Computed values

Crystal & Space group & System & Theory & Remark & Result \\
\hline
RuSeS & Pmn2_1 & - & r2SCAN & - & electric field gradient (EFG) Vzz at sulfur nuclei 13.3 ×10²¹ V/m²; EFG asymmetry (S) 0.22; magnitude of the S quadrupole coupling constant 22.2 MHz; highest S NQR frequency 11.2 MHz \\
Ti2AgAl3 & R-3m & - & r2SCAN & - & density of states within about 0.4 eV of the Fermi energy 0.522 states/eV per atom; spin polarization near EF -34.49 % \\
Ca2MnCu3Ge4 & P-4m2 & - & r2SCAN & - & net magnetic moment μ 0.3 μB/atom \\
1T-moly disulfide & - & - & r2SCAN+rVV10 & - & CIELAB lightness 66; redness (a*) 5; CIE 1976 b* coordinate 11; C* (CIELAB color) 12 \\
tin-oxygen glass (33.3 at.% Sn and 66.7 at.% O) & - & Al_Sn center, arithmetic mean over sites & HSE06 & this method failed its lab check; a learned potential made the glass & acceptor ionization energy (-/0) 0.98 eV; acceptor level (-/0) below Ec 1.33 eV \\
BaRhSnGe & P4/nmm & - & r2SCAN & - & plasma frequency 4.80 eV; rms electron group velocity at EF 8.01 ×10⁵ m/s; bulk resistivity × electron mean free path 20.7 ×10⁻¹⁶ Ω m²; plasma frequency along the direction where it is lowest 1.57 eV; largest principal plasma frequency 5.77 eV; product of bulk resistivity and mean free path (ρ0λ) along the optimal axis 15.2 ×10⁻¹⁶ Ω m² \\
P41212 TeO2(101) on P-4m2 HgCdTe2(001) [zincblende (100)] & - & - & r2SCAN+rVV10 with HSE06 band edges & - & valence band step from the substrate to the film -1.86 eV; conduction band step from the substrate to the film 1.83 eV \\
Ca4Si3O9(OH)2 & Ama2 & - & r2SCAN & - & electron effective mass along a 0.50 m0; conduction-band effective mass along c 0.51 m0; electron m* (∥ b) 0.54 m0 \\
KCu2AsBr6 & R-3 & - & r2SCAN+rVV10 & - & Bader partial charge averaged over K sites 0.85 e; Bader partial charge averaged over Cu sites 0.56 e; Bader partial charge averaged over As sites 1.02 e; Bader partial charge averaged over Br sites -0.50 e \\
Tl2HfBr4Cl2 & C2/m & - & r2SCAN+rVV10 shifted to the HSE06 gap & - & zero-frequency electronic refractive index 2.08; high-frequency dielectric constant 4.34; real refractive index (589 nm) 2.16; optical anisotropy Δn in the long-wavelength limit 0.039; birefringence at 589 nm 0.046; Abbe value 21 \\
ZnAl2GeN4 & Pmn2_1 & - & r2SCAN & - & ΔHf -1.0 eV/atom \\
interface of Pb0.5Ba0.5TiO3 with NaSb0.5Ta0.5O3 on a (001) Pb0.5Ba0.5TiO3 substrate & - & - & a dielectric-dependent hybrid + spin-orbit coupling & this method failed a lab check: barrier for electrons & conduction band step from the first layer to the second layer 0.908 eV \\